Eu4Se3S [Pm-3m] / GGA-PBEsol / unit cell volume 205.8 Å³ / number of formula units Z 1
Zr$_3$S [P6$_3$22] / LDA / unit cell volume 165.3 Å³ / number of atoms in the cell 8
Zr$_2$HfCN$_2$ [P3m1] / vdW-DF-cx / unit cell volume (6 atoms) 72.68 Å³
Ca$_2$Mn$_2$Ge$_2$C [C2/m] / r²SCAN (remark: doubtful: the run may have ended in a false, metastable or unconverged electronic or spin state) / unit cell volume 247.3 Å³ / number of atoms in the cell 14
HfFeSi [P-62m] / r²SCAN / unit cell volume 133.1 Å³ / number of atoms in the cell 9 / volume per atom 14.79 Å³
Rb$_2$PbGeBr$_6$ [Pc] / r²SCAN / unit cell volume 730.0 Å³ / number of formula units Z 2
ScLuAl$_2$O$_6$ [I$\bar{4}$2m] / r²SCAN / unit cell volume (Z = 2) 191.3 Å³
FrAgSnF6 [P312] / HISS / unit cell volume 205.2 Å³ / number of formula units Z 1
tetragonal rutile VO$_2$ / r²SCAN / unit cell volume (Z = 2) 58.34 Å³ / volume per atom 9.724 Å³
Ga$_2$AlN$_3$ [P6$_3$mc] / PET-OMAD-S+D3(BJ) (machine-learned potential) / unit cell volume (12 atoms) 130.7 Å³
LuOF [P21/c] / r²SCAN / unit cell volume 159.6 Å³ / number of formula units Z 4
Al$_2$Se$_2$Te [R3m] / PBE+D3(BJ) / unit cell volume (hexagonal axes) 340.6 Å³ / number of atoms in the cell 15 / volume per atom 22.71 Å³